First-principles data

a learned potential, in random cells that it relaxed and DFT didn't run on intermetallic Fe3Co2 [I4/mmm, #139] finished: MLIP ordering energy (MLIP-relaxed cells, no DFT relaxation) = 38 meV atom⁻¹